Computed values

Cl5 Cs1 Cu1 La1 in C2/c by r²SCAN+rVV10 → electron mass (along c) 38 m_e
Ag3 Pt1 Sb1 Te4 in P2<sub>1</sub>/c, spin polarization neglected by r²SCAN+rVV10 → volume 25.0 Å³ per atom
ZnCr2Se2S2 in F-43m by r2SCAN → electron density of states mass 1.5 m_e, effective density of conduction states at 300 K 4.7e+19 per cm³, distance to the next conduction band of its spin 0.00 eV, hole mass 1.7 m_e, hole density of states mass 3.5 m_e, effective density of valence states at 300 K 1.6e+20 per cm³
CaSc2S4 in Pnma, electrons by r²SCAN+SOC → highest power factor over relaxation time (300 K) 4.5 ×10¹⁰ W/(m K² s), highest power factor over relaxation time (600 K) 15 ×10¹⁰ W/(m K² s), highest power factor over relaxation time (900 K) 28 ×10¹⁰ W/(m K² s)
LaFeSiH in P4/nmm by r2SCAN → magnetic moment 0.00 μB per atom
As1 B5 P2 Sb2 in P1, P1 ordering, 56% unlike pairs by HSE06 → energy relative to the C2 order 6.983 meV/atom
Au8 Ga1 In2 in Immm by r2SCAN → resistivity times mean free path along worst axis 16.6 ×10⁻¹⁶ Ω m²
monolayer Mo<sub>x</sub>W<sub>1−x</sub>Se<sub>2</sub> (x = 0.5) stacked on monolayer WSSe by r²SCAN+rVV10 → binding energy 17.67 meV/Å², spacing 3.538 Å, interface dipole 0.036 eV